{"compound": "Ti2Te", "space_group": "P6_3/mmc", "method": "GGA-PBEsol", "unit-cell volume (6 atoms) [Å³]": 116.5}
{"compound": "VO2 (vanadium(IV) oxide)", "space_group": "Pbca", "method": "r²SCAN", "unit-cell volume (Z = 8) [Å³]": 244.3}
{"compound": "Li2HfI6", "space_group": "P312", "method": "r2SCAN+rVV10", "unit cell volume [Å³]": 301.2, "number of formula units Z": 1}
{"compound": "Na2Zn3GeAs4", "space_group": "C222", "method": "PET-OMat-S (machine-learned potential)", "conventional cell volume (Z = 2) [Å³]": 447.0}
{"compound": "TiSiO4", "space_group": "F-43m", "method": "PBEsol+U", "remark": "doubtful: the cell's symmetry or starting geometry may have kept it from a lower structure", "volume of the unit cell (Z = 4) [Å³]": 502.7}
{"compound": "HfVSn2O8", "space_group": "Immm", "method": "GGA-PBEsol", "unit cell volume [Å³]": 280.1, "number of formula units Z": 2, "volume per atom [Å³]": 11.67}
{"compound": "ZrPd2P2", "space_group": "P-3m1", "method": "PET-OMat-S (machine-learned potential)", "unit cell volume (5 atoms) [Å³]": 83.82}
{"compound": "ZnSn5", "space_group": "Cmmm", "method": "GGA-PBEsol", "unit cell volume (Z = 2) [Å³]": 295.6}
{"compound": "BaRuPtO6", "space_group": "P312", "method": "MACE-MPA-0 (machine-learned potential)", "cell volume V [Å³]": 142.8, "number of atoms in the cell": 9}
{"compound": "Fe10Pt17Al3", "space_group": "P2/m", "method": "r²SCAN", "conventional cell volume [Å³]": 427.8, "number of formula units Z": 1}
{"compound": "Nb4SiBi2", "space_group": "I4/mcm", "method": "r²SCAN", "cell volume [Å³]": 559.7, "number of atoms in the cell": 28, "volume per atom [Å³]": 19.99}
{"compound": "Ti3PtSi4", "space_group": "Pm", "method": "GGA-PBEsol", "cell volume V [Å³]": 116.2, "number of formula units Z": 1, "volume per atom [Å³]": 14.53}
{"compound": "KTi6O12", "space_group": "C2/m", "method": "r²SCAN", "conventional cell volume (38 atoms) [Å³]": 466.6, "volume per atom [Å³]": 12.28}
{"compound": "ZrVN2", "space_group": "P-6m2", "method": "PET-OMat-S (machine-learned potential)", "volume of the unit cell [Å³]": 41.24, "number of formula units Z": 1}
{"compound": "In3GaN4", "space_group": "Pm", "method": "r2SCAN+D4", "conventional cell volume [Å³]": 115.2, "number of formula units Z": 1}
{"compound": "MgZn3O4", "space_group": "I4/mmm", "method": "GGA-PBEsol", "cell volume V [Å³]": 154.0, "number of formula units Z": 2}
{"compound": "Cu3Ga", "space_group": "Pm-3m", "method": "HSE03", "unit cell volume (4 atoms) [Å³]": 50.52}
{"compound": "Ge5HfN8", "space_group": "R-3m", "method": "GGA-PBEsol", "cell volume (hexagonal axes, Z = 3) [Å³]": 447.2, "volume per atom [Å³]": 10.65}
{"compound": "Cd2MgS2Se", "space_group": "Imm2", "method": "PET-OMAD-S (machine-learned potential)", "volume of the conventional unit cell [Å³]": 301.3, "number of formula units Z": 2}
{"compound": "BaAg2Ge2", "space_group": "I4/mmm", "method": "rev-vdW-DF2", "volume of the conventional unit cell [Å³]": 237.0, "number of atoms in the cell": 10, "volume per atom [Å³]": 23.70}
{"compound": "MgPd2In2Sn", "space_group": "R3m", "method": "LDA", "unit cell volume (hexagonal axes) [Å³]": 367.9, "number of formula units Z": 3}
{"compound": "δ-niobium(III) nitride", "method": "r²SCAN", "unit cell volume [Å³]": 85.62, "number of formula units Z": 4}
{"compound": "Ti2Si", "space_group": "I4/mcm", "method": "r²SCAN", "volume of the conventional unit cell [Å³]": 185.0, "number of atoms in the cell": 12}
{"compound": "BaCaMg2Bi4", "space_group": "Imma", "method": "r²SCAN", "unit cell volume [Å³]": 1042, "number of formula units Z": 4}